Calculated properties

compound  symmetry  method  result
YFeRu  Imma, #74  r²SCAN with spin–orbit coupling  Y orbital moment for magnetization along the a axis -0.004 μ_B; m_orb(Y) for M ∥ c -0.004 μ_B
NbCo3  P63/mmc  r²SCAN with spin–orbit coupling  m_orb(Nb) for M ∥ c -0.004 μ_B; m_orb(Co) for M ∥ c 0.054 μ_B; μ_orb of Co (spins ∥ b) 0.046 μ_B
μ-phase Ta₇Fe₆  -  r²SCAN with spin–orbit coupling  m_orb(Fe) for M ∥ c 0.036 μ_B; Fe orbital moment for magnetization along the a axis 0.066 μ_B
W₂CoPt  I4/mmm, #139  r²SCAN with spin–orbit coupling  m_orb(Pt) for M ∥ c 0.026 μ_B; Co orbital moment for magnetization along the a axis 0.084 μ_B; Pt orbital moment for magnetization along the a axis 0.030 μ_B
VCr₂Co₅  I4/mmm, #139  r²SCAN with spin–orbit coupling  m_orb(V) for M ∥ c -0.023 μ_B; V orbital moment for magnetization along the a axis -0.020 μ_B
Hf₂Fe  I4/mcm, #140  r²SCAN with spin–orbit coupling  m_orb(Fe) for M ∥ c 0.023 μ_B
YCoPdGe₂  I4̄m2, #119  r²SCAN with spin–orbit coupling  m_orb(Co) for M ∥ c 0.067 μ_B; orbital moment μ_L of Co with magnetisation parallel to [1 1̄ 0] 0.065 μ_B
MgZrCoNi  F4̄3m, #216  r²SCAN with spin–orbit coupling  m_orb(Co) for M ∥ c 0.050 μ_B; m_orb(Ni) for M ∥ c 0.026 μ_B; Co orbital moment for magnetization along the a axis 0.050 μ_B; Ni orbital moment for magnetization along the a axis 0.012 μ_B
ScFeSi  I4/mmm, #139  r²SCAN with spin–orbit coupling  m_orb(Sc) for M ∥ c -0.002 μ_B
ZrMn₃B₂  P6/mmm, #191  r²SCAN with spin–orbit coupling  m_orb(Zr) for M ∥ c -0.002 μ_B
D03 Fe₃Al  -  r²SCAN with spin–orbit coupling  Al orbital moment for magnetization along the a axis 0.005 μ_B
SrCa₂LaCo  P4/mmm, #123  r²SCAN with spin–orbit coupling  m_orb(Co) for M ∥ c 0.060 μ_B; Co orbital moment for magnetization along the a axis 0.040 μ_B
Cr₃CoAs₄  P2/m, #10  r²SCAN with spin–orbit coupling  μ_orb of Co (spins ∥ b) 0.046 μ_B
TiMn₂Fe  F4̄3m, #216  r²SCAN with spin–orbit coupling  Fe orbital moment for magnetization along the a axis 0.017 μ_B
MgV₄S₈  F4̄3m, #216  r²SCAN with spin–orbit coupling  V orbital moment for magnetization along the a axis -0.017 μ_B
CrRh₄CuIn₂  P4/mmm, #123  r²SCAN with spin–orbit coupling  Rh orbital moment for magnetization along the a axis 0.005 μ_B; m_orb(Rh) for M ∥ c 0.007 μ_B
VSeI  I4̄m2, #119  r²SCAN with spin–orbit coupling  V orbital moment for magnetization along the a axis -0.005 μ_B; I orbital moment for magnetization along the a axis 0.000 μ_B
LaMnNi₂  R3̄m, #166  r²SCAN with spin–orbit coupling  Ni orbital moment for magnetization along the a axis 0.008 μ_B
RaCrS₂  P4/nmm, #129  r²SCAN with spin–orbit coupling  m_orb(Cr) for M ∥ c -0.024 μ_B
HfCo4Ni  F-43m  r²SCAN with spin–orbit coupling  Hf orbital moment for magnetization along the a axis -0.022 μ_B; Co orbital moment for magnetization along the a axis 0.083 μ_B; Ni orbital moment for magnetization along the a axis 0.051 μ_B
Na₆TiI₈  R3̄m, #166  r²SCAN with spin–orbit coupling  Ti orbital moment for magnetization along the a axis -0.013 μ_B
LaCr(PO4)2  P-3  r²SCAN with spin–orbit coupling  m_orb(Cr) for M ∥ c -0.026 μ_B; Cr orbital moment for magnetization along the a axis -0.027 μ_B
CrMnIrAl  F4̄3m, #216  r²SCAN with spin–orbit coupling  Cr orbital moment for magnetization along the a axis 0.018 μ_B; Mn orbital moment for magnetization along the a axis 0.030 μ_B; Ir orbital moment for magnetization along the a axis -0.006 μ_B
Nb2WCo9  P4/mmm  r²SCAN with spin–orbit coupling  m_orb(Nb) for M ∥ c -0.004 μ_B